Formula & Theory & Remark & Result \\
\hline
titanium diantimonide (101)/indium antimonide (110) & r2SCAN+rVV10 with HSE06 band edges & this method failed a lab check: a barrier's change between two metals on one substrate & electron barrier 0.05 eV; hole barrier 0.04 eV \\
tetragonal zirconia-structured hafnium oxide (001) covered by CuPd(110) & r2SCAN+rVV10 with HSE06 band edges & - & electron barrier 2.07 eV \\
zirconium nitride (100)/TmNiSb(100) & r2SCAN+rVV10 with HSE06 band edges & this method failed a lab check: a barrier's change between two metals on one substrate; 4f levels left out & electron barrier 0.00 eV; hole barrier 0.39 eV \\
Y2Au on BAs(001) & r2SCAN with HSE06 band edges & this method failed its lab check & electron barrier 0.91 eV; hole barrier 0.85 eV \\